Calculated properties

- clinoenstatite (MgSiO3) [P21/c, monoclinic]: DFT-r2SCAN rms displacement of Mg along the a axis at 298 K 0.074 Å, rms vibrational amplitude of Mg in the b direction at 298 K 0.075 Å, square root of the c-axis mean-square displacement (MSD) of Mg at 298 K 0.069 Å, rms displacement of Si along the a axis at 298 K 0.056 Å, rms vibrational amplitude of Si in the b direction at 298 K 0.062 Å, square root of the c-axis mean-square displacement (MSD) of Si at 298 K 0.058 Å